DFT results

Calculations on MoNi7 in P-6m2 with DFT-PBEsol yield a unit cell volume of 87.30 Å³ and a number of atoms in the cell of 8. With DFT-HSE06, we obtain for Pb3STe2 in C2/m a conventional cell volume (12 atoms) of 382.4 Å³. Calculations on LaAu2AgGa2 in P-3m1 with TM yield a conventional cell volume of 120.2 Å³ and a number of atoms in the cell of 6. Calculations on HfPtS<sub>4</sub> (hafnium platinum sulfide) in P-3m1 with r2SCAN+rVV10 yield a cell volume of 123.8 Å³, a number of formula units Z of 1 and a volume per atom of 20.63 Å³. Calculations on WAs in P63mc with rev-vdW-DF2 yield a cell volume (4 atoms) of 69.75 Å³ and a volume per atom of 17.44 Å³. Calculations on Co<sub>7</sub>GeF<sub>16</sub> in Pm with r2SCAN+U yield a unit cell volume of 289.7 Å³ and a number of formula units Z of 1. With PET-OMat-S (machine-learned potential), we obtain for YGa<sub>4</sub> intermetallic in Imma a conventional cell volume of 386.5 Å³ and a number of formula units Z of 4. With DFT-r2SCAN, we obtain for CaCoPt<sub>2</sub>Si<sub>2</sub> (calcium cobalt platinum silicide) in Cmmm a unit-cell volume (Z = 2) of 186.5 Å³ and a volume per atom of 15.54 Å³. Calculations on Cd<sub>4</sub>MgSe<sub>2</sub>Te<sub>3</sub> in Cm with DFT-r2SCAN yield a unit cell volume of 643.5 Å³ and a number of atoms in the cell of 20. With AM05, we obtain for TiNiGe in P-6m2 a volume of the unit cell (3 atoms) of 40.24 Å³. With MACE-MPA-0 (machine-learned potential), we obtain for CoTiGe<sub>2</sub>Si<sub>2</sub> in R3m a unit cell volume (hexagonal axes) of 279.2 Å³ and a number of formula units Z of 3. Calculations on K<sub>2</sub>NaCoCl<sub>6</sub> (potassium sodium cobalt chloride) in R-3 with r2SCAN+rVV10 yield a unit cell volume (hexagonal axes, Z = 3) of 701.4 Å³.